{"formula": "CeF8K3", "sg": "Pm-3m, #221", "xc": "r2SCAN", "magnetisation [T]": 0.055, "spin polarisation at Fermi level [%]": -100}
{"formula": "CuPuS3Sn", "sg": "P2_1/m, #11", "xc": "r2SCAN", "magnetisation [T]": 0.42}
{"formula": "Cs2Pu2HfSe6", "sg": "C2/m", "xc": "r²SCAN+rVV10", "magnetisation [T]": 0.31}
{"formula": "MoPt12Zn3", "sg": "P4/mmm, #123", "xc": "r2SCAN", "magnetisation [T]": 0.027, "spin polarisation at Fermi level [%]": 7}
{"formula": "BaFe2F7", "sg": "P21/c", "xc": "r²SCAN+U", "magnetisation [T]": 0.086}
{"formula": "F6MoSrTl", "sg": "P-31c, #163", "xc": "r²SCAN+U", "magnetisation [T]": 0.20}
{"formula": "F6MnSn2", "sg": "P-3m1, #164", "xc": "r²SCAN+U+rVV10", "magnetisation [T]": 0.43}
{"formula": "FeO6PdSr2", "sg": "R-3, #148", "xc": "r²SCAN+U", "magnetisation [T]": 0.097, "spin polarisation at Fermi level [%]": -83}